Calculated properties

the scandium indium selenide Sc2InSe4 (space group Cmcm, #63) was studied in HSE06, where its calculated E_gap with SO coupling equals 0.00 eV.
Within LDA, AlVO4 (aluminum orthovanadate) (space group F-43m, #216) is found to have a minimum optical phonon frequency ω_min at the Γ point (imaginary modes negative) of -54.10 cm⁻¹.
Within HSE06, Ga3AlPAs3 (space group Pmm2) (+3% biaxial strain in the (001) plane) is found to have a calculated lowest direct bandgap of 1.460 eV.
ZnCN2 (zinc carbodiimide) (space group R-3m, #166) was studied in r2SCAN, where its Fröhlich coupling constant α for electrons equals 2.37, its conduction-band polaron binding energy equals 127 meV, its polaron mass for electrons equals 1.1 m_e, its dimensionless Fröhlich hole–phonon coupling constant equals 3.13, its polaronic binding energy of a hole equals 168 meV and its mean longitudinal optical phonon energy equals 52 meV.
Within r2SCAN, Sr6Ca2La intermetallic (space group P-1, #2) is found to have a d ln μ/d ln V of the magnetic moment μ of -0.51 and a bulk modulus (K) of 14.1 GPa.
CaBi2 intermetallic (space group I41/amd, #141) was studied in r2SCAN+rVV10, where its average partial charge on calcium by Bader partitioning equals 1.37 e and its average partial charge on bismuth by Bader partitioning equals -0.68 e.
Holes in CaHI (space group P4/nmm) was studied in r2SCAN with spin–orbit coupling, where its maximum S²σ/τ at 300 K equals 5.0 ×10¹⁰ W/(m K² s), its maximum S²σ/τ at 600 K equals 14 ×10¹⁰ W/(m K² s) and its maximum S²σ/τ at 900 K equals 30 ×10¹⁰ W/(m K² s).
Within r2SCAN, Sr2HoIrO6 (space group C2/m) is found to have an E_form of -2.63 eV per atom.
Within r2SCAN, Y2GeO7C (space group P-1, #2) is found to have a root-mean-square displacement of Y along one axis at 0 K of 0.036 angstrom, a root-mean-square displacement of Ge along one axis at 0 K of 0.034 angstrom, a root-mean-square displacement of C along one axis at 0 K of 0.050 angstrom and a root-mean-square displacement of O along one axis at 0 K of 0.057 angstrom.
Within r2SCAN, Hf5S8 (space group R-3m) is found to have a CIE 1976 lightness of 48, a CIELAB a* (+ red, − green) of 26, a CIELAB b* (+ yellow, − blue) of -15 and a C*ab of 30.
Within r2SCAN with spin–orbit coupling, p-type carriers in pyrochlore lanthanum hafnium oxide is found to have a S (600 K, doping 1e+18 cm⁻³) of 722 μV/K, a S (600 K, doping 1e+19 cm⁻³) of 524 μV/K, a S (600 K, doping 1e+20 cm⁻³) of 332 μV/K and a S (600 K, doping 1e+21 cm⁻³) of 168 μV/K.
the Ge4SeS3 (103) surface (space group Pm, #6) (outermost layer Ge, subsurface half a plane of S, GeSe (out of GeSeS) and Ge, from the bulk band edges) was studied in r2SCAN+rVV10, where its valence band maximum below the vacuum level equals 4.77 eV.
Within r2SCAN+U, MoPO4F (space group C2/m, #12) is found to have an electric field gradient (EFG) Vzz at fluorine nuclei of 8.64 ×10²¹ V/m² and an asymmetry parameter of the electric field gradient at F of 0.79.
Within r2SCAN with spin–orbit coupling, p-type carriers in barium hafnium titanium oxide Ba2HfTiO6 (space group P4mm, #99) is found to have a S (900 K, doping 1e+18 cm⁻³) of 779 μV/K, a S (900 K, doping 1e+19 cm⁻³) of 581 μV/K, a S (900 K, doping 1e+20 cm⁻³) of 384 μV/K and a S (900 K, doping 1e+21 cm⁻³) of 197 μV/K.
the AlB2-type titanium diboride (0001) surface (outermost layer Ti, subsurface 2 B and, on the other side, outermost layer 2 B, subsurface Ti) was studied in r2SCAN, where its mean E_surf equals 4.42 J/m2 and its azimuthally averaged mean surface stress (tensile > 0) equals 0.9 N/m.
Zn2Hg3S2Te3 (space group Imm2, #44) was studied in r2SCAN, where its E_form equals -0.38 eV per atom.
AgGaGeO4 (space group I-4) was studied in r2SCAN, where its C16 equals 1.6 GPa.
Lu5Y11O24 (space group P1) was studied in r2SCAN (remark: without LO-TO splitting), where its ω_max(Γ) equals 601 cm⁻¹.
Within r2SCAN+rVV10, Nb3InBi5 (space group P6/mmm) is found to have a volume-normalized absorption cross section of a small nanosphere in water (400–700 nm) of 12 μm²/μm³ and a volume-normalized absorption cross section of a small nanosphere in water (700–1350 nm) of 5.0 μm²/μm³.
The V_O defect in Sr2GaTaO6 (strontium gallium tantalate) (space group I4/m, #87) (Wyckoff 4e, x = 0, y = 0, z = 0.25) was studied in r2SCAN with HSE06 band edges (remark: further charges may be stable), where its ZPL for capture of a valence-band hole (initial charge state 0) equals 3.45 eV, its Franck–Condon shift for hole capture at charge 0 equals 1.70 eV, its mean phonon energy Eph for capture of a hole by the 0 charge state equals 42 meV, its Huang–Rhys factor (lower bound) for hole capture in the 0 charge state equals 40.3, its classical NMP hole-capture barrier (initial charge state 0) equals 0.45 eV and its emission maximum assuming radiative hole capture by a center of charge 0 equals 1.75 eV.
MgBr2·9H2O (space group C2/c, #15) was studied in r2SCAN+rVV10, where its average partial charge on magnesium by Bader partitioning equals 1.78 e, its average partial charge on oxygen by Bader partitioning equals -1.28 e, its average partial charge on hydrogen by Bader partitioning equals 0.62 e and its average partial charge on bromine by Bader partitioning equals -0.72 e.
Within r2SCAN, Ba2MnPt4Sn3 intermetallic (space group P-4m2, #115) is found to have a Fermi-level density of states of 0.48 per eV per atom.
Within r2SCAN, NbFe3Ni12 (space group P4/mmm) is found to have a minimum Fe–Ni interatomic distance of 2.46 angstrom, a nearest-neighbour spacing d(Ni–Ni) of 2.49 angstrom and a minimum Nb–Ni interatomic distance of 2.51 angstrom.
Within r2SCAN with spin–orbit coupling, Bi2Ba5OTe (space group P4/mmm, #123) (remark: The undoped crystal's own electrons and holes change the coefficient by 10 μV/K or more up to 10¹⁸ per cm³ at 600 K and up to 10¹⁹ at 900 K, and the second set's often at heavier doping and lower temperature too. Those values hang on the gap, and on giving electrons and holes the same relaxation time. r2SCAN usually makes a gap too narrow) is found to have an intrinsic Seebeck coefficient along the a axis at 300 K of 131 μV/K, an intrinsic Seebeck coefficient along the a axis at 600 K of 86 μV/K, an intrinsic Seebeck coefficient along the a axis at 900 K of 58 μV/K, an intrinsic Scc(300 K) of -340 μV/K and an intrinsic Scc(600 K) of -281 μV/K.